When tetragonal LiMgAsS4 (space group I-4) is calculated with r2SCAN meta-GGA, the G-modulus is 11 GPa and the elastic modulus (E) is 29 GPa.

When monoclinic CaBiO2F (space group P2_1/m) is calculated with r2SCAN meta-GGA, the G-modulus is 22.5 GPa, the elastic modulus (E) is 58.8 GPa, the Poisson's ratio (μ) is 0.31, the density is 5.92 g/cm³, the bulk modulus −V(∂P/∂V) is 40.9 GPa and the universal elastic anisotropy index is 3.7.

When triclinic C8H14O12Zn (space group P-1) is calculated with r2SCAN+rVV10, the G-modulus is 10.3 GPa, the elastic modulus (E) is 27.4 GPa, the Poisson's ratio (μ) is 0.34, the density is 2.05 g/cm³, the bulk modulus −V(∂P/∂V) is 23.8 GPa and the universal elastic anisotropy index is 3.0.

When orthorhombic ZrNiPt (space group Cmcm) is calculated with r2SCAN meta-GGA, the G-modulus is 67.4 GPa, the elastic modulus (E) is 181 GPa, the Poisson's ratio (μ) is 0.35, the density is 12.2 g/cm³, the bulk modulus −V(∂P/∂V) is 195 GPa and the universal elastic anisotropy index is 1.7.

We ran r2SCAN meta-GGA on monoclinic Sn9As6OS2 (space group Cm) and found that its G-modulus is 22 GPa and its elastic modulus (E) is 56 GPa.

We ran r2SCAN+rVV10 on hexagonal KTaW8Se6S12 (space group P6_3/mmc) and found that its G-modulus is 24 GPa and its elastic modulus (E) is 58 GPa.

When orthorhombic TmCoSi2 (space group Cmcm) is calculated with r2SCAN meta-GGA, the G-modulus is 64 GPa and the elastic modulus (E) is 167 GPa.

When tetragonal Li2PdH2 (space group I4/mmm) is calculated with r2SCAN meta-GGA, the G-modulus is 33 GPa and the elastic modulus (E) is 80 GPa.

Experiment gives Sc4Rh7Ge6 (Im-3m) a density of 8.269 g/cm³ (U4Re7Si6 type, 293 K). We ran r2SCAN meta-GGA on cubic Sc4Rh7Ge6 (space group Im-3m) and found that its G-modulus is 93.0 GPa, its elastic modulus (E) is 235 GPa, its Poisson's ratio (μ) is 0.26, its density is 8.28 g/cm³, its bulk modulus −V(∂P/∂V) is 166 GPa and its universal elastic anisotropy index is 0.01.

We ran r2SCAN meta-GGA on tetragonal Ba2MgPd3Sn4 (space group P-4m2) and found that its G-modulus is 24.8 GPa, its elastic modulus (E) is 66.1 GPa, its Poisson's ratio (μ) is 0.33, its density is 7.15 g/cm³, its bulk modulus −V(∂P/∂V) is 65.4 GPa and its universal elastic anisotropy index is 0.47.

We ran DFT (PBEsol) on hexagonal Zr2IrAl3 (space group P6_3/mmc) and found that its G-modulus is 90 GPa and its elastic modulus (E) is 225 GPa.

We ran r2SCAN meta-GGA on cubic Ba4Cu3SnO9 (space group Pm-3n) and found that its G-modulus is 58.5 GPa, its elastic modulus (E) is 152 GPa, its Poisson's ratio (μ) is 0.29, its density is 6.56 g/cm³, its bulk modulus −V(∂P/∂V) is 123 GPa and its universal elastic anisotropy index is 0.03.

When tetragonal Hf3Si4Se2 (space group I4/mmm) is calculated with r2SCAN+rVV10, the G-modulus is 76 GPa and the elastic modulus (E) is 183 GPa.

When cubic potassium dodecahydro-closo-dodecaborate (space group Fm-3) is calculated with r2SCAN meta-GGA, the G-modulus is 5.9 GPa, the elastic modulus (E) is 15.3 GPa, the Poisson's ratio (μ) is 0.31, the density is 1.24 g/cm³, the bulk modulus −V(∂P/∂V) is 13.2 GPa and the universal elastic anisotropy index is 0.12.

When hexagonal ThIrGa (space group P-62m) is calculated with r2SCAN meta-GGA, the G-modulus is 48.6 GPa, the elastic modulus (E) is 131 GPa, the Poisson's ratio (μ) is 0.35, the density is 13.3 g/cm³, the bulk modulus −V(∂P/∂V) is 138 GPa and the universal elastic anisotropy index is 0.11.

When Sr6YCr(BO3)6 (space group R-3) is calculated with r2SCAN+U, the G-modulus is 49.2 GPa, the elastic modulus (E) is 125 GPa, the Poisson's ratio (μ) is 0.27, the density is 4.31 g/cm³, the bulk modulus −V(∂P/∂V) is 89.0 GPa and the universal elastic anisotropy index is 0.20.

When monoclinic Cu5Cr2TiO8 (space group C2/m) is calculated with r2SCAN+U, the G-modulus is 45 GPa and the elastic modulus (E) is 121 GPa.

We ran r2SCAN meta-GGA on rhombohedral Hf2ZrZn9 (space group R-3m) and found that its G-modulus is 61.9 GPa, its elastic modulus (E) is 158 GPa, its Poisson's ratio (μ) is 0.28, its density is 9.15 g/cm³, its bulk modulus −V(∂P/∂V) is 119 GPa and its universal elastic anisotropy index is 0.11.

When orthorhombic Sc3As2 (space group Pnma) is calculated with r2SCAN meta-GGA, the G-modulus is 56.2 GPa, the elastic modulus (E) is 140 GPa, the Poisson's ratio (μ) is 0.24, the density is 4.62 g/cm³, the bulk modulus −V(∂P/∂V) is 90.3 GPa and the universal elastic anisotropy index is 0.23.

We ran r2SCAN meta-GGA on rhombohedral Li8Ti12B32F (space group R-3m) and found that its G-modulus is 82 GPa and its elastic modulus (E) is 201 GPa.

We ran r2SCAN meta-GGA on tetragonal Ba2MgIn3Sn4 (space group P-4m2) and found that its G-modulus is 13.2 GPa, its elastic modulus (E) is 35.6 GPa, its Poisson's ratio (μ) is 0.35, its density is 5.95 g/cm³, its bulk modulus −V(∂P/∂V) is 40.6 GPa and its universal elastic anisotropy index is 1.6.

We ran r2SCAN meta-GGA on monoclinic Rh4SiSb3 (space group Pm) and found that its G-modulus is 66.0 GPa, its elastic modulus (E) is 173 GPa, its Poisson's ratio (μ) is 0.31, its density is 9.56 g/cm³, its bulk modulus −V(∂P/∂V) is 153 GPa and its universal elastic anisotropy index is 0.56.

When orthorhombic Na2MgBr4 (space group Cmmm) is calculated with r2SCAN+rVV10, the G-modulus is 12 GPa and the elastic modulus (E) is 30 GPa.

When Ca4MnO5 (space group I4/m) is calculated with r2SCAN+U, the G-modulus is 79 GPa and the elastic modulus (E) is 195 GPa.

We ran r2SCAN+U on monoclinic Rb2UBr6 (space group P2_1/c) and found that its G-modulus is 2.7 GPa, its elastic modulus (E) is 7.2 GPa, its Poisson's ratio (μ) is 0.33, its density is 4.22 g/cm³, its bulk modulus −V(∂P/∂V) is 6.1 GPa and its universal elastic anisotropy index is 3.7.

When tetragonal MnCoAl2 (space group P4/mmm) is calculated with r2SCAN meta-GGA, the G-modulus is 101 GPa and the elastic modulus (E) is 235 GPa.

We ran r2SCAN+U on rhombohedral bismuth iron chromium oxide (space group R3) and found that its G-modulus is 58 GPa and its elastic modulus (E) is 151 GPa.

We ran r2SCAN meta-GGA on MnAu6Sn (space group C2/m) and found that its G-modulus is 18.6 GPa, its elastic modulus (E) is 53.1 GPa, its Poisson's ratio (μ) is 0.43, its density is 15.7 g/cm³, its bulk modulus −V(∂P/∂V) is 123 GPa and its universal elastic anisotropy index is 2.0.

We ran r2SCAN meta-GGA on tetragonal YRhIrGe2 (space group I-4m2) and found that its G-modulus is 79.9 GPa, its elastic modulus (E) is 205 GPa, its Poisson's ratio (μ) is 0.28, its density is 10.1 g/cm³, its bulk modulus −V(∂P/∂V) is 156 GPa and its universal elastic anisotropy index is 0.14.

We ran r2SCAN meta-GGA on Co2ZrIn (space group Fm-3m) and found that its G-modulus is 87.3 GPa, its elastic modulus (E) is 216 GPa, its Poisson's ratio (μ) is 0.24, its density is 8.61 g/cm³, its bulk modulus −V(∂P/∂V) is 136 GPa and its universal elastic anisotropy index is 0.14.

We ran r2SCAN+rVV10 on MgAsSe3 (space group R-3) and found that its G-modulus is 18.1 GPa, its elastic modulus (E) is 44.7 GPa, its Poisson's ratio (μ) is 0.23, its density is 4.49 g/cm³, its bulk modulus −V(∂P/∂V) is 23.5 GPa and its universal elastic anisotropy index is 3.0.

When SrCu2O3 (space group Cmmm) is calculated with r2SCAN+U, the G-modulus is 52 GPa and the elastic modulus (E) is 134 GPa.